Calculated properties

DFT (LDA) gives Co2PtTi in P4/mmm, no. 123 (remark: doubtful) a unit cell volume (Z = 1) of 47.84 Å³ and a volume per atom of 11.96 Å³.

r2SCAN+rVV10 gives Br6Cs2DyNa in Fm-3m, no. 225 a unit cell volume of 1406 Å³ and a number of formula units Z of 4.

DFT (LDA) gives AgGeInSe4 in I-4, no. 82 a unit cell volume (14 atoms) of 345.1 Å³ and a volume per atom of 24.65 Å³.

DFT-r2SCAN predicts that ClLuMoO4 in P-1, no. 2 has a unit cell volume (14 atoms) of 234.1 Å³ and a volume per atom of 16.72 Å³.

DFT-PBEsol predicts that Nb2Ti3N5 in I4/mmm has a unit cell volume of 196.5 Å³, a number of formula units Z of 2 and a volume per atom of 9.826 Å³.

r2SCAN+rVV10 predicts that O8S3 in P1, no. 1 has a unit cell volume of 169.3 Å³, a number of atoms in the cell of 11 and a volume per atom of 15.39 Å³.

TM gives Al2PtTi in P4/mmm, no. 123 a unit cell volume (4 atoms) of 60.19 Å³.

DFT-PBEsol predicts that MgCd4Se5 in I-4 has a unit cell volume of 555.8 Å³, a number of formula units Z of 2 and a volume per atom of 27.79 Å³.

DFT-PBEsol predicts that Ge7Si6Sn in C2, no. 5 has a unit cell volume of 619.4 Å³ and a number of atoms in the cell of 28.

r2SCAN+D3(BJ) predicts that Au2PtZn in Cmm2, no. 35 has a unit cell volume (8 atoms) of 125.0 Å³.

MACE-MPA-0 (machine-learned potential) predicts that EuO6SrTi2 in I-42m, no. 121 has a unit cell volume (20 atoms) of 244.6 Å³.

DFT (LDA) gives NbMoS3Se in P3m1 a unit cell volume (Z = 1) of 109.4 Å³ and a volume per atom of 18.24 Å³.

MACE-MPA-0+D3(BJ) (machine-learned potential) predicts that BaCu4O4Pb in I-4m2, no. 119 has a unit cell volume of 313.4 Å³ and a number of atoms in the cell of 20.

DFT (LDA) predicts that Ca2Cu4SeS3 in Cm has a unit cell volume of 334.1 Å³ and a number of atoms in the cell of 20.

r2SCAN+rVV10 gives ordered TiS0.25Te1.75 in P3m1, no. 156 a unit cell volume (12 atoms) of 321.7 Å³.

DFT-r2SCAN gives RuPtP in F-43m a unit cell volume of 172.9 Å³ and a number of atoms in the cell of 12.

SevenNet-l3i5 (machine-learned potential) predicts that Ta3Ge2Si4 in C222 has a unit cell volume of 276.2 Å³ and a number of formula units Z of 2.

DFT-PBEsol predicts that KNaNb2S6 in Cm, no. 8 has a unit cell volume of 440.9 Å³ and a number of formula units Z of 2.

rSCAN predicts that AuCTi3 in Pm-3m, no. 221 has a unit cell volume of 72.10 Å³ and a number of formula units Z of 1.

rVV10 predicts that HfSe3 in P21/m has a unit cell volume (8 atoms) of 195.4 Å³.

r2SCAN+rVV10 predicts that BiIPb2Te3 in R3m, no. 160 has a unit cell volume (hexagonal axes, 21 atoms) of 768.6 Å³ and a volume per atom of 36.60 Å³.

DFT-PBEsol predicts that CoNiSi4 in I41/amd has a unit cell volume (Z = 4) of 305.2 Å³.

SevenNet-l3i5 (machine-learned potential) gives GeNTi2 in P63/mmc, no. 194 a unit cell volume of 103.4 Å³, a number of formula units Z of 2 and a volume per atom of 12.93 Å³.

DFT-r2SCAN predicts that BeOsSi in I4mm, no. 107 has a unit cell volume (6 atoms) of 67.74 Å³.

PET-OMat-S (machine-learned potential) gives Cu3IrNbRu3 in P3m1, no. 156 a unit cell volume of 222.4 Å³ and a number of formula units Z of 2.

DFT-PBEsol predicts that marcasite-type RuSb2 in Pnnm has a unit cell volume of 126.0 Å³ and a number of atoms in the cell of 6.

DFT-PBEsol predicts that ZrCrN2 in P-6m2 has a unit cell volume of 39.82 Å³ and a number of atoms in the cell of 4.

r2SCAN-L predicts that molybdenum monoarsenide in P63/mmc, no. 194 has a unit cell volume (Z = 4) of 131.4 Å³.

DFT-PBEsol predicts that BaAl2HfO6 in I-42m has a unit cell volume (Z = 2) of 213.6 Å³ and a volume per atom of 10.68 Å³.

HISS predicts that Ta2Al3 in C2/m has a unit cell volume of 163.4 Å³ and a number of atoms in the cell of 10.

r2SCAN+rVV10 gives CuO2Zn in P-4m2, no. 115 a unit cell volume (4 atoms) of 45.69 Å³.

MS0 gives NbW in Fd-3m, no. 227 a unit cell volume of 263.6 Å³ and a number of atoms in the cell of 16.